{"compound": "YbZn₂As₂", "space_group": "P-3m1", "method": "DFT-r2SCAN", "unit-cell volume (Z = 1) [Å³]": 101.9}
{"compound": "Sr₂ZrTiO₆", "space_group": "I4/m", "method": "DFT-PBEsol", "unit cell volume (20 atoms) [Å³]": 254.2}
{"compound": "Mo2RuCo", "space_group": "P3m1", "method": "DFT-r2SCAN", "unit cell volume [Å³]": 56.52, "number of formula units Z": 1}
{"compound": "Hf₃S₂SeTe₃", "space_group": "Cm", "method": "r2SCAN+D3(BJ)-ATM", "volume of the conventional unit cell (18 atoms) [Å³]": 501.9}
{"compound": "Sc₂NbGaC", "space_group": "P4/mmm", "method": "DFT-HSE06", "unit-cell volume [Å³]": 83.57, "number of atoms in the cell": 5}
{"compound": "PtNiSi₂", "space_group": "Pm", "method": "DFT-r2SCAN", "volume of the conventional unit cell [Å³]": 216.6, "number of formula units Z": 4, "volume per atom [Å³]": 13.54}
{"compound": "NbO₂", "space_group": "Fmm2", "method": "DFT (LDA)", "unit cell volume (Z = 4) [Å³]": 143.8, "volume per atom [Å³]": 11.99}
{"compound": "LaAuSb", "space_group": "P6₃/mmc", "method": "PET-MAD-S 1.6 (machine-learned potential)", "volume of the unit cell [Å³]": 323.9, "number of atoms in the cell": 12, "volume per atom [Å³]": 26.99}
{"compound": "BiSbSeTe2", "space_group": "R3m", "method": "PET-MAD-S 1.6+D3(BJ) (machine-learned potential)", "cell volume (hexagonal axes) [Å³]": 476.2, "number of formula units Z": 3}
{"compound": "TaGa2", "space_group": "P4/mmm", "method": "PET-OMat-S (machine-learned potential)", "unit-cell volume (Z = 1) [Å³]": 62.77}
{"compound": "Ag2HgSnSe4", "space_group": "Pmn21", "method": "DFT-PBEsol", "conventional cell volume (Z = 2) [Å³]": 437.9}
{"compound": "GeSi₂", "space_group": "C2/m", "method": "PET-OMat-S (machine-learned potential)", "cell volume [Å³]": 513.4, "number of atoms in the cell": 24}